Computed values

ErWO$_4$Br [P$\bar{1}$] was studied in r2SCAN, where its mean electron mass equals 1.70 electron masses.

Sn$_2$MoF$_8$ [P$\bar{1}$] was studied in r²SCAN+U+rVV10, where its vibrational free energy (50 K) equals 44 meV/atom, its vibrational free energy (100 K) equals 40 meV/atom, its vibrational free energy (200 K) equals 23 meV/atom, its vibrational free energy (298 K) equals -3 meV/atom, its vibrational free energy (600 K) equals -124 meV/atom and its vibrational free energy (1000 K) equals -343 meV/atom.